Computed values

| formula | space group | method | result |
|---|---|---|---|
| Nd₃Te₄ | I4̄3d | r2SCAN+rVV10 | average self-force constant of Nd 64 N/m; average self-force constant of Te 83 N/m |
| Na₃CoO₂ | P4₂/mnm | r²SCAN | average self-force constant of Na 54 N/m; average self-force constant of Co 262 N/m; average self-force constant of O 174 N/m |
| Co₂(TeO₃)F₂ | Pnma | r2SCAN+U | average self-force constant of Co 173 N/m; average self-force constant of Te 490 N/m; average self-force constant of O 223 N/m; average self-force constant of F 88 N/m |
| Ca₂FeGaO₅ | Pnma | r2SCAN+U | average self-force constant of Ca 128 N/m; average self-force constant of Fe 260 N/m; average self-force constant of Ga 362 N/m; average self-force constant of O 189 N/m |
| Cs₄PbCl₆ | R3̄c | r2SCAN+rVV10 | average self-force constant of Cs 29 N/m; average self-force constant of Pb 79 N/m; average self-force constant of Cl 33 N/m |
| LaPd₂Ge₂ | I4/mmm | r²SCAN | average self-force constant of La 85 N/m; average self-force constant of Pd 80 N/m; average self-force constant of Ge 122 N/m |
| hexagonal Gd2O2S | P-3m1 | r²SCAN | average self-force constant of Gd 207 N/m; average self-force constant of O 156 N/m; average self-force constant of S 110 N/m |
| Ti2GaC MAX phase | P63/mmc | r²SCAN | average self-force constant of Ti 254 N/m; average self-force constant of Ga 82 N/m; average self-force constant of C 269 N/m |
| KGdPdO₃ | C2/m | r²SCAN | average self-force constant of K 48 N/m; average self-force constant of Gd 189 N/m; average self-force constant of Pd 348 N/m; average self-force constant of O 164 N/m |
| trirutile-type magnesium ditantalate | - | r²SCAN | average self-force constant of Mg 149 N/m; average self-force constant of Ta 466 N/m; average self-force constant of O 236 N/m |
| caesium dithionate | P6₃mc | r²SCAN | average self-force constant of Cs 29 N/m; average self-force constant of S 1152 N/m; average self-force constant of O 355 N/m |
| BaCaMg₂Ge₂ | P3̄m1 | r²SCAN | average self-force constant of Ba 50 N/m; average self-force constant of Ca 74 N/m; average self-force constant of Mg 74 N/m; average self-force constant of Ge 72 N/m |
| silver(II) hexafluoroantimonate | P1̄ | r2SCAN+rVV10 | average self-force constant of Ag 199 N/m; average self-force constant of Sb 779 N/m; average self-force constant of F 163 N/m |
| BaAu2GeSe4 | I222 | r2SCAN+rVV10 | average self-force constant of Ba 44 N/m; average self-force constant of Au 104 N/m; average self-force constant of Ge 207 N/m; average self-force constant of Se 123 N/m |
| Ge₂TeS₂ | Cc | r2SCAN+rVV10 | average self-force constant of Ge 166 N/m; average self-force constant of Te 93 N/m; average self-force constant of S 126 N/m |
| Zn8TeSe7 | F-43m | r²SCAN | average self-force constant of Zn 96 N/m; average self-force constant of Te 155 N/m; average self-force constant of Se 134 N/m |